Computed values

Task: estimate the Boltzmann equation in r2SCAN result for monoclinic Ag₂AuGe₂Si₃P₆ (space group Cm, No. 8) (remark: without scattering by electrons; metallic, and in good metals electrons carry most of the heat; the lattice part leaves out scattering by electrons, so may be too high).
Answer: ratio of the best direction's lattice thermal conductivity to the worst's at 300 K by the Boltzmann equation in r2SCAN 1.94, lattice thermal conductivity in its worst direction at 300 K by the Boltzmann equation in r2SCAN 2.80 W/(m K) and mean lattice thermal conductivity at 300 K by the Boltzmann equation in r2SCAN 3.72 W/(m K)

Q: What does DFT (r2SCAN) give for orthorhombic Pt₃Au₅ (space group Cmmm, No. 65) (remark: metallic, and in good metals electrons carry most of the heat)?
A: The bulk over shear modulus is 6.50, the longitudinal sound speed is 3.45 km/s, the transverse sound speed is 1.23 km/s, the mean sound speed is 1.40 km/s, the Debye temperature is 163 K and the minimum lattice thermal conductivity is 0.51 W/(m K).

Q: What does DFT (r2SCAN) give for orthorhombic Ca₂PN₃ (space group Cmce, No. 64)?
A: The calculated least direct gap is 3.12 eV.

Q: What does DFT (r2SCAN) give for monoclinic Si₂SO₃ (space group C2, No. 5) (C2 order with 38% unlike pairs)?
A: The energy of formation is -2.44 eV/atom.

Q: What does DFT (r2SCAN) give for monoclinic Ca₃Pd₂Ge₄ (space group C2/m, No. 12)?
A: The energy of formation is -0.73 eV/atom.

Task: estimate the r2SCAN+U result for rhombohedral Zn₂Al₃CrO₈ (space group R-3m, No. 166).
Answer: vibrational free energy (50 K) 82 meV/atom, vibrational free energy (100 K) 81 meV/atom, vibrational free energy (200 K) 76 meV/atom, vibrational free energy (298 K) 66 meV/atom, vibrational free energy (600 K) 0.0 meV/atom and vibrational free energy (1000 K) -141 meV/atom

Q: What does r2SCAN+rVV10 give for P41212 Ti5Si4(001) on P4/nmm LaOF(001) (remark: this method failed a lab check: work of separation)?
A: The work of separation is 1.75 J/m².

Q: What does linear response in r2SCAN give for trigonal CaInSi (space group P3m1, No. 156) (spin-orbit: if heavy)?
A: The electron-phonon coupling λ is 1.00.

Q: What does DFT (r2SCAN) give for orthorhombic MgPtZn (space group Amm2, No. 38)?
A: The resistivity times mean free path along worst axis is 17.5 ×10⁻¹⁶ Ω m².

Task: estimate the DFT (r2SCAN) result for monoclinic GaAl₂CrS₆ (space group C2/c, No. 15) (at 300 K).
Answer: cubic forces at classical thermal displacements percent of harmonic 17, four phonon percent of heat carrying phonons scattering 10 and tunnelling percent of conductivity 7

Q: What does r2SCAN+U+rVV10 give for triclinic Mn₂F₇ (space group P-1, No. 2)?
A: The bulk modulus is 23 GPa.

Q: What does hybrid DFT (HSE06) give for triclinic Na₄W₅S₂₀ (space group P1, No. 1)?
A: The calculated least direct gap is 1.71 eV and the calculated band gap with spin-orbit coupling is 1.60 eV.

Task: estimate the HISS+SOC result for monoclinic ZnCd₂C₃N₆ (space group C2/m, No. 12) (at 16 GPa).
Answer: calculated smallest direct gap 4.702 eV

Task: estimate the DFT (r2SCAN) result for monoclinic CoCr₂Se₄ (space group C2/m, No. 12).
Answer: highest mode slope 3.8 cm-1/GPa, highest mode Gruneisen parameter 0.88, least Gruneisen parameter of modes from 50 cm-1 0.3 and bulk modulus 67 GPa

Q: What does DFT (r2SCAN) give for orthorhombic Nb₅Ge (space group Cmmm, No. 65)?
A: The wavelength (dip in reflectance) is 440 nm and the reflectance (dip in reflectance) is 52 %.

Task: estimate the MACE-MPA-0 (machine-learned potential) result for InB3Sb2As2 (space group Amm2) (-1.5% biaxial strain in the (001) plane).
Answer: lowest optical phonon at the zone centre (negative if imaginary) 44.41 cm⁻¹